Calculated properties

RhFeCa (No. 74) was studied in r²SCAN, where its distance to the convex hull equals 87 meV/atom, its E_coh per atom equals 4.25 eV atom⁻¹, its total DOS at the Fermi energy equals 0.76 per eV per atom, its γ_bare equals 5.34 mJ/(mol K²) and its density ρ equals 6.30 g/cm³.
U4CeO10 (No. 166) was studied in r²SCAN+U, where its distance to the convex hull equals 13 meV/atom, its total DOS at the Fermi energy equals 0.43 per eV per atom, its γ_bare equals 15.3 mJ/(mol K²), its density ρ equals 10.14 g/cm³ and its DOS at EF with SOC equals 0.44 per eV per atom.
Within r²SCAN, harmonic, In2Na3 (No. 213) is found to have an upper-to-lower edge frequency ratio of the lowest phonon band gap (r2SCAN, 1 if no gap) of 1, a phonon zero-point energy computed with the r2SCAN functional of 19.1 meV/atom and a S_vib(298 K, r2SCAN) of 225.5 J/(mol K).
InAuMg5 (No. 123) was studied in r²SCAN, where its distance to the convex hull equals 1 meV/atom, its E_coh per atom equals 2.36 eV atom⁻¹, its total DOS at the Fermi energy equals 0.31 per eV per atom, its γ_bare equals 5.11 mJ/(mol K²), its density ρ equals 4.75 g/cm³ and its DFT+SOC formation energy equals -0.314 eV atom⁻¹.
PZO (PbZrO3) (No. 148) was studied in r²SCAN+rVV10, where its S_vib(50 K) equals 16.0 J/(mol K), its S_vib(100 K) equals 42.0 J/(mol K), its S_vib(200 K) equals 89.0 J/(mol K), its S_vib(298 K) equals 126.5 J/(mol K), its S_vib(600 K) equals 204.5 J/(mol K) and its S_vib(1000 K) equals 266.0 J/(mol K).
Ti4C3O (No. 65) was studied in PBEsol+DMFT, where its Sommerfeld coefficient equals 5.936 mJ/(mol K²).
Within PBEsol+DMFT, SnVS3Se (No. 46) (+1% (001) biaxial strain) is found to have a Sommerfeld coefficient of 24.882 mJ/(mol K²).
Ni4Pt3Co (No. 44) (+1% (100) biaxial strain) was studied in PBEsol+DMFT, where its Sommerfeld coefficient equals 109.36 mJ/(mol K²).
Within r²SCAN+rVV10, SnBiAs (C2/m) is found to have a distance to the convex hull of 95 meV/atom, an E_coh per atom of 2.99 eV atom⁻¹, a total DOS at the Fermi energy of 0.48 per eV per atom, a γ_bare of 3.39 mJ/(mol K²), a density ρ of 7.76 g/cm³ and a DFT+SOC formation energy of 0.026 eV atom⁻¹.
Within r²SCAN, matteuccite (NaHSO4·H2O) is found to have an isochoric heat capacity CV at T = 50 K of 33 J/(mol K), an isochoric heat capacity CV at T = 100 K of 69 J/(mol K), an isochoric heat capacity CV at T = 200 K of 111 J/(mol K), an isochoric heat capacity CV at T = 298 K of 140 J/(mol K), an isochoric heat capacity CV at T = 600 K of 188 J/(mol K) and an isochoric heat capacity CV at T = 1000 K of 213 J/(mol K).
Within r²SCAN+rVV10, Pt2CsSe3 (No. 166) is found to have a S_vib(50 K) of 43.8 J/(mol K), a S_vib(100 K) of 100.2 J/(mol K), a S_vib(200 K) of 184.8 J/(mol K), a S_vib(298 K) of 240.6 J/(mol K), a S_vib(600 K) of 342.6 J/(mol K) and a S_vib(1000 K) of 418.8 J/(mol K).
Within r²SCAN+rVV10, ordered ZnTe0.8S0.2 (No. 44) is found to have a S_vib(50 K) of 12.0 J/(mol K), a S_vib(100 K) of 30.6 J/(mol K), a S_vib(200 K) of 58.8 J/(mol K), a S_vib(298 K) of 77.2 J/(mol K), a S_vib(600 K) of 111.2 J/(mol K) and a S_vib(1000 K) of 136.6 J/(mol K).
lithium phosphide (Li3P) (No. 225) was studied in r²SCAN+rVV10, quasi-harmonic to first order, at constant pressure, with the electrons' part, if any, where its Cp(300 K) from r2SCAN equals 88.0 J/(mol K).
Pt2RhSc5 (No. 55) was studied in r²SCAN, where its distance to the convex hull equals 73 meV/atom, its E_coh per atom equals 5.60 eV atom⁻¹, its total DOS at the Fermi energy equals 0.71 per eV per atom, its γ_bare equals 13.44 mJ/(mol K²), its density ρ equals 7.67 g/cm³ and its DFT+SOC formation energy equals -0.976 eV atom⁻¹.
Within r²SCAN, Cu3PtO6 (R3) is found to have a distance to the convex hull of 52 meV/atom, an E_coh per atom of 4.04 eV atom⁻¹, a total DOS at the Fermi energy of 0.28 per eV per atom, a γ_bare of 6.6 mJ/(mol K²), a density ρ of 8.00 g/cm³ and a DFT+SOC formation energy of -0.613 eV atom⁻¹.
Co3W2Si Laves phase was studied in r²SCAN, where its distance to the convex hull equals 24 meV/atom, its E_coh per atom equals 5.97 eV atom⁻¹, its total DOS at the Fermi energy equals 0.88 per eV per atom, its γ_bare equals 12.42 mJ/(mol K²), its density ρ equals 13.4 g/cm³ and its DFT+SOC formation energy equals -0.159 eV atom⁻¹.
GaVNi2 (No. 225) was studied in r²SCAN, where its distance to the convex hull equals 15 meV/atom, its E_coh per atom equals 4.51 eV atom⁻¹, its total DOS at the Fermi energy equals 0.71 per eV per atom, its γ_bare equals 6.72 mJ/(mol K²) and its density ρ equals 8.36 g/cm³.
Within r²SCAN, SnPd5 (No. 12) is found to have a distance to the convex hull of 0.0 meV/atom, an E_coh per atom of 4.31 eV atom⁻¹, a total DOS at the Fermi energy of 0.55 per eV per atom, a γ_bare of 7.74 mJ/(mol K²), a density ρ of 11.54 g/cm³ and a DFT+SOC formation energy of -0.349 eV atom⁻¹.
Within r²SCAN, Pd3Mg (No. 139) is found to have a distance to the convex hull of 9 meV/atom, an E_coh per atom of 3.96 eV atom⁻¹, a total DOS at the Fermi energy of 0.49 per eV per atom, a γ_bare of 4.60 mJ/(mol K²) and a density ρ of 9.36 g/cm³.
Within PBEsol+DMFT, Co3Pt2Al3 (R-3m) (on the lattice of Co3Pt2Ni3) is found to have a Sommerfeld coefficient of 142.40 mJ/(mol K²).
Within PBEsol+DMFT, NiCuP (No. 129) is found to have a Sommerfeld coefficient of 4.851 mJ/(mol K²).
EuNiSi2 (Cmcm) was studied in r²SCAN, where its distance to the convex hull equals 0.0 meV/atom, its E_coh per atom equals 4.74 eV atom⁻¹, its total DOS at the Fermi energy equals 0.58 per eV per atom, its γ_bare equals 5.44 mJ/(mol K²) and its density ρ equals 6.47 g/cm³.
Within r²SCAN, Sr2PtGa7 (P-4m2) is found to have a distance to the convex hull of 47 meV/atom, an E_coh per atom of 3.49 eV atom⁻¹, a total DOS at the Fermi energy of 0.33 per eV per atom, a γ_bare of 7.9 mJ/(mol K²), a density ρ of 6.97 g/cm³ and a DFT+SOC formation energy of -0.566 eV atom⁻¹.
Within r²SCAN, WPdBaO6 (No. 149) is found to have a S_vib(50 K) of 23.4 J/(mol K), a S_vib(100 K) of 63.0 J/(mol K), a S_vib(200 K) of 135.9 J/(mol K), a S_vib(298 K) of 198.0 J/(mol K), a S_vib(600 K) of 332.1 J/(mol K) and a S_vib(1000 K) of 441.0 J/(mol K).